formula & space group & functional & result \\
\hline
LiIn$_7$V$_7$O$_{28}$(ClO$_4$) & P1, no. 1 & r2SCANh & crystallographic density D$_x$ 4.44 g cm⁻³; energy above the convex hull of competing phases 54 meV per atom \\
ZrPdAu$_2$ & Pmmn, no. 59 & r2SCAN meta-GGA & Zr 4d partial density of states at the Fermi level per eV per Zr atom 0.76; Pd 4d partial density of states at the Fermi level per eV per Pd atom 0.15; Au 5d partial density of states at the Fermi level per eV per Au atom 0.12 \\
Y$_2$PS & R$\bar{3}$m, no. 166 & r2SCAN meta-GGA & crystallographic density D$_x$ 4.53 g cm⁻³; energy above the convex hull of competing phases -5 meV per atom; cohesive energy 5.79 eV per atom; electronic density of states at the Fermi level N(E$_F$) 0.31 per eV per atom \\
CaGe2O5 & Pbam & r2SCAN meta-GGA & fixed-lattice dE_VBM/dT at room temperature 0.40 meV/K; ZPR_v at fixed lattice constants 411 meV; valence band edge shift at room temperature (fixed lattice) 475 meV \\